Simulation summary

PBEsol+DMFT predicts that SrCaLa2CoTe2O12 (No. 146) has a largest lasting moment of a d shell in the paramagnet of 2.855 μB and a largest instantaneous moment of a d shell of 2.885 μB. DFT (r2SCAN) gives CrFe8 (No. 139) a reflectance (450 nm) of 56 %, a reflectance (550 nm) of 58 %, a reflectance (633 nm) of 58 % and a reflectance (650 nm) of 58 %. DFT (r2SCAN) predicts that Ti5GeSb2 (No. 140) has a mean on site force constant (Ti) of 138 N/m, a mean on site force constant (Ge) of 179 N/m and a mean on site force constant (Sb) of 179 N/m. DFT (r2SCAN) gives RbMg3ZnPAs2 (No. 25) (remark: without LO-TO splitting) a top optical phonon of 332 cm⁻¹. r2SCAN+rVV10 gives Ag2HgGeTe4 (I-4) a theoretical least direct gap of 0.10 eV and a theoretical band gap with spin-orbit coupling of 0.00 eV. DFT (r2SCAN) gives SrAgRhH6 (No. 216) a static permittivity of 14.3. r2SCAN + SOC predicts that SrRhAsO6 (No. 149) has a magnetic anisotropy constant of -5.69 MJ/m³. DFT (r2SCAN) gives Ag2CdSiTeS3 (No. 8) an elastic constant (C44) of 22.4 GPa, an elastic constant (C55) of 17.3 GPa, an elastic constant (C66) of 10.0 GPa, an elastic constant (C15) of 0.3 GPa, an elastic constant (C25) of 0.5 GPa and an elastic constant (C35) of 2.1 GPa. DFT (r2SCAN) gives Ba4PtTi2O10 (No. 64) a highest polar longitudinal frequency of 806 cm-1. DFT (r2SCAN) gives Rh2CuAl8 (No. 12) an elastic constant (C11) of 224 GPa, an elastic constant (C12) of 87.1 GPa, an elastic constant (C13) of 90.8 GPa, an elastic constant (C22) of 184 GPa, an elastic constant (C23) of 91.3 GPa and an elastic constant (C33) of 236 GPa. DFT (r2SCAN) gives Ba6PtAu2P (No. 146) a mean Bader charge (Ba) of 1.13 e, a mean Bader charge (Pt) of -1.79 e, a mean Bader charge (Au) of -1.54 e and a mean Bader charge (P) of -1.93 e. DFT (r2SCAN) gives MoB2 (No. 194) (spin-orbit: if heavy) a phonon-limited resistivity at 300 K along the best direction of 7.69 μΩ cm, a ratio of the highest to the lowest resistivity by direction of 2.91, a phonon-limited resistivity at 77 K by Ziman's formula in r2SCAN, with any correction for spin-orbit coupling of 0.79 μΩ cm, a rise of the phonon-limited resistivity with temperature at 300 K in r2SCAN, with any correction for spin-orbit coupling of 0.504 % per K, a Drude lifetime of the electrons at 300 K in r2SCAN, with any correction for spin-orbit coupling of 31.0 fs and a plasma energy in r2SCAN, with any correction for spin-orbit coupling of 3.40 eV. DFT (r2SCAN) predicts that SrLaIn6 (No. 25) has a unscreened plasma energy of free electrons of 3.90 eV, a least unscreened plasma energy over polarisations of 2.57 eV, a lowest plasmon of 11.26 eV, a plasmonic quality −ε1/ε2 at 633 nm of 0.28, a sunlight absorbed by an opaque piece of 33 % and a daylight through a 10 nm film of 19 %. DD-RSH-CAM gives the Cd(Ho) defect in CsHoCdTe3 (No. 63) (remark: further charges may be stable; 4f levels left out) a transition level above valence band (+1/-1) of 0.45 eV and a transition level below conduction band (+1/-1) of 2.10 eV. r2SCAN shifted to the HSE06 gap + SOC predicts that PbTh(AsO4)2 (C2/m) has a refractive index at 589 nm (along b) of 1.85, a refractive index at 589 nm (at 14° from a) of 1.87 and a refractive index at 589 nm (at 13° from c) of 1.94. hybrid DFT (HSE06) predicts that the Li(Mg) defect in Mg2Zn3SeS4 (No. 119) (remark: further charges may be stable) has a transition level above valence band (0/-1) of 0.61 eV and a transition level below conduction band (0/-1) of 2.92 eV.